DFT results

body-centered cubic Ag by r2SCAN (remark: elastically unstable) -> 11 component of the elastic stiffness tensor in Voigt notation 95.4 GPa, 12 component of the elastic stiffness tensor in Voigt notation 105 GPa, 44 component of the elastic stiffness tensor in Voigt notation 57.1 GPa
Zn4Ga3Al (C2/m, #12) by r2SCAN -> 11 component of the elastic stiffness tensor in Voigt notation 111 GPa, 12 component of the elastic stiffness tensor in Voigt notation 54.7 GPa, 13 component of the elastic stiffness tensor in Voigt notation 58.1 GPa, 22 component of the elastic stiffness tensor in Voigt notation 127 GPa, 23 component of the elastic stiffness tensor in Voigt notation 39.5 GPa, 33 component of the elastic stiffness tensor in Voigt notation 98.8 GPa
brownmillerite Sr2In2O5 (Ima2) by r2SCAN -> 44 component of the elastic stiffness tensor in Voigt notation 44.3 GPa, 55 component of the elastic stiffness tensor in Voigt notation 44.7 GPa, 66 component of the elastic stiffness tensor in Voigt notation 49.0 GPa
ZrNbNiP (P2_1/m, #11) by r2SCAN -> 44 component of the elastic stiffness tensor in Voigt notation 129 GPa, 55 component of the elastic stiffness tensor in Voigt notation 92.8 GPa, 66 component of the elastic stiffness tensor in Voigt notation 112 GPa, 15 component of the elastic stiffness tensor in Voigt notation -5.0 GPa, 25 component of the elastic stiffness tensor in Voigt notation 6.5 GPa, 35 component of the elastic stiffness tensor in Voigt notation 11.4 GPa
CsAuSe3 (C2/c) by r2SCAN+rVV10 -> 44 component of the elastic stiffness tensor in Voigt notation 9.0 GPa, 55 component of the elastic stiffness tensor in Voigt notation 15.4 GPa, 66 component of the elastic stiffness tensor in Voigt notation 9.5 GPa, 15 component of the elastic stiffness tensor in Voigt notation -12.2 GPa, 25 component of the elastic stiffness tensor in Voigt notation 6.9 GPa, 35 component of the elastic stiffness tensor in Voigt notation -7.4 GPa
LaPdCd2 (Cmcm, #63) by r2SCAN -> 44 component of the elastic stiffness tensor in Voigt notation 36.3 GPa, 55 component of the elastic stiffness tensor in Voigt notation 51.6 GPa, 66 component of the elastic stiffness tensor in Voigt notation 27.0 GPa
InTi3Se6 (R-3) by r2SCAN+rVV10 -> 15 component of the elastic stiffness tensor in Voigt notation 2.0 GPa
Y3Ni2Si4 (C2/m, #12) by r2SCAN -> 11 component of the elastic stiffness tensor in Voigt notation 177 GPa, 12 component of the elastic stiffness tensor in Voigt notation 81.9 GPa, 13 component of the elastic stiffness tensor in Voigt notation 60.4 GPa, 22 component of the elastic stiffness tensor in Voigt notation 206 GPa, 23 component of the elastic stiffness tensor in Voigt notation 82.5 GPa, 33 component of the elastic stiffness tensor in Voigt notation 193 GPa
YPSe (P2_1/m, #11) by r2SCAN -> 44 component of the elastic stiffness tensor in Voigt notation 47.0 GPa, 55 component of the elastic stiffness tensor in Voigt notation 44.8 GPa, 66 component of the elastic stiffness tensor in Voigt notation 86.9 GPa, 15 component of the elastic stiffness tensor in Voigt notation -6.0 GPa, 25 component of the elastic stiffness tensor in Voigt notation -2.3 GPa, 35 component of the elastic stiffness tensor in Voigt notation -4.8 GPa
LaNiRuB2 (I-4m2, #119) by r2SCAN -> 11 component of the elastic stiffness tensor in Voigt notation 271 GPa, 12 component of the elastic stiffness tensor in Voigt notation 116 GPa, 13 component of the elastic stiffness tensor in Voigt notation 73.7 GPa, 33 component of the elastic stiffness tensor in Voigt notation 173 GPa, 44 component of the elastic stiffness tensor in Voigt notation 58.4 GPa, 66 component of the elastic stiffness tensor in Voigt notation 136 GPa
CaYMo2O8 (I-4, #82) by r2SCAN+U and HSE06 -> 16 component of the elastic stiffness tensor in Voigt notation 28.8 GPa
Ba3Ga2As4 (C2/m, #12) by r2SCAN+rVV10 -> 11 component of the elastic stiffness tensor in Voigt notation 44.9 GPa, 12 component of the elastic stiffness tensor in Voigt notation 25.5 GPa, 13 component of the elastic stiffness tensor in Voigt notation 23.7 GPa, 22 component of the elastic stiffness tensor in Voigt notation 70.1 GPa, 23 component of the elastic stiffness tensor in Voigt notation 13.3 GPa, 33 component of the elastic stiffness tensor in Voigt notation 86.7 GPa
MnSb2N4H8S4 (C2/c, #15) by r2SCAN+rVV10 -> 11 component of the elastic stiffness tensor in Voigt notation 70.2 GPa, 12 component of the elastic stiffness tensor in Voigt notation 23.9 GPa, 13 component of the elastic stiffness tensor in Voigt notation 22.1 GPa, 22 component of the elastic stiffness tensor in Voigt notation 45.9 GPa, 23 component of the elastic stiffness tensor in Voigt notation 17.0 GPa, 33 component of the elastic stiffness tensor in Voigt notation 45.3 GPa
NaBa3Os2O9 (P6_3/mmc, #194) by r2SCAN -> 11 component of the elastic stiffness tensor in Voigt notation 143 GPa, 12 component of the elastic stiffness tensor in Voigt notation 69.5 GPa, 13 component of the elastic stiffness tensor in Voigt notation 59.0 GPa, 33 component of the elastic stiffness tensor in Voigt notation 172 GPa, 44 component of the elastic stiffness tensor in Voigt notation 32.1 GPa
CaMnGa4 (Pmma, #51) by r2SCAN -> 44 component of the elastic stiffness tensor in Voigt notation 46.0 GPa, 55 component of the elastic stiffness tensor in Voigt notation 36.4 GPa, 66 component of the elastic stiffness tensor in Voigt notation 47.0 GPa
La3PO3 (C2/m, #12) by r2SCAN -> 44 component of the elastic stiffness tensor in Voigt notation 31.3 GPa, 55 component of the elastic stiffness tensor in Voigt notation 37.0 GPa, 66 component of the elastic stiffness tensor in Voigt notation 13.5 GPa, 15 component of the elastic stiffness tensor in Voigt notation -14.3 GPa, 25 component of the elastic stiffness tensor in Voigt notation -6.0 GPa, 35 component of the elastic stiffness tensor in Voigt notation 3.3 GPa